Calculated properties

Within r2SCAN+SOC, Ba4O10PtTi2 (space group Cmce, no. 64) is found to have an energy separation of the spin-split valence bands of 0.00 meV, a valence-band spin-splitting strength αv of 0.00 eV Å, a spin splitting of the conduction band of 0.00 meV and a linear spin-splitting coefficient of the conduction band of 0.00 eV Å.
Within DFT-r2SCAN, Ag4Bi2O5 (space group Pnna, no. 52) is found to have a formation energy from the elements of -0.67 eV/atom.
FFrI2 (space group P4/mmm, no. 123) was studied in DFT-HSE06, where its calculated energy gap equals 2.16 eV.
Within DFT-r2SCAN, a neutral Ag monovacancy (V_Ag) (site 3 of 3) in Ag3Pt2 (space group P2/m, no. 10) (supercell of 30 atoms) is found to have an electronic density of states near the Fermi level (within about 0.4 eV) of 0.461 states/eV per atom.
Within r2SCAN+rVV10, calcium ferrate(VI) (CaFeO4) (space group I-4, no. 82) (keeping the CaRuO4 lattice) is found to have a net magnetic moment μ of 0.00 Bohr magnetons per atom.
Br3Pd (space group C2/c, no. 15) was studied in r2SCAN+rVV10, where its mean Pd Bader volume equals 15.2 Å³ and its mean Br Bader volume equals 29.6 Å³.
Pd5PtZr2 (space group Pbam, no. 55) was studied in DFT-r2SCAN, where its interband imaginary permittivity ε″ at 3 eV equals 20 and its interband imaginary permittivity ε″ at 5 eV equals 8.5.
Within r2SCAN+U, CoFeRhO4 (space group P4122) is found to have a bulk elastic modulus of 192 GPa.
Cu3SnTe4 (space group I-42m) was studied in PET-OMAD-S (machine-learned potential), where its G_Hill equals 16.12 GPa, its E_Hill equals 44.07 GPa, its second-order elastic constant C11 equals 67.96 GPa, its second-order elastic constant C12 equals 49.18 GPa, its second-order elastic constant C13 equals 48.88 GPa and its second-order elastic constant C33 equals 67.77 GPa.
Within DFT-r2SCAN, the 193Ir Mössbauer spectrum of F6IrRbTl (space group P-31c, no. 163) is found to have a δIS (Ir, rel. to Ir metal) of -1.66 mm/s.
YBCO6.5 (Ba4Y2Cu6O13) (space group Pmmm, no. 47) was studied in DFT-r2SCAN, where its averaged Ba self-IFC equals 98 N/m, its averaged Y self-IFC equals 167 N/m, its averaged Cu self-IFC equals 229 N/m and its averaged O self-IFC equals 139 N/m.
Within MACE-MPA-0 (machine-learned potential), B2CoFe (space group Imm2, no. 44) (keeping the FeRuB2 lattice) is found to have a lowest optical phonon frequency at Γ (imaginary shown as negative) of 174.4 cm^-1.
Within r2SCAN with HSE06 band edges, a H monovacancy (V_H) in Pr2(HPO3)3·H2O (space group P2_1/c, no. 14) (4e Wyckoff site, (x, y, z) = (0.14, 0.75, 0.33)) is found to have a ZPL energy for hole capture by the -1 charge state of 3.95 eV, a Franck-Condon shift dFC for capture of a hole by a center of charge -1 of 1.50 eV, a mean phonon energy of the q → q + 1 hole-capture transition with q = -1 of 85 meV, a Huang–Rhys factor (lower bound) for hole capture in the -1 charge state of 17.5, a classical barrier height Eb for nonradiative h⁺ capture at q = -1 of 1.00 eV and a vertical emission energy for radiative hole capture by the -1 state of 2.45 eV.
Within r2SCAN+rVV10, AsBO3 (space group P2_1/c, no. 14) is found to have a phonon free energy at 50 K of 98 meV per atom, a phonon free energy at 100 K of 96 meV per atom, a phonon free energy at 200 K of 88 meV per atom, a phonon free energy at 298 K of 73 meV per atom and a phonon free energy at 1000 K of -150 meV per atom.
Within DFT-r2SCAN, nickel monophosphide (NiP) (space group Cmc2_1, no. 36) is found to have an interband imaginary permittivity ε″ at 0.5 eV of 82, an interband imaginary permittivity ε″ at 0.75 eV of 48, an interband imaginary permittivity ε″ at 1 eV of 34, an interband imaginary permittivity ε″ at 1.25 eV of 35, an interband imaginary permittivity ε″ at 1.5 eV of 29 and an interband imaginary permittivity ε″ at 2 eV of 20.
Al2AsSb (space group R3m, no. 160) (+1% strain along [11-20], no Poisson relaxation) was studied in CAM-B3LYP, where its calculated direct band gap equals 3.711 eV.